First-principles data

| compound | space group | theory | volume of the unit cell (hexagonal axes, 54 atoms) [Å³] |
|---|---|---|---|
| rhombohedral Li4Er4Co7Ni3 | R-3m | PBE | 771.1 |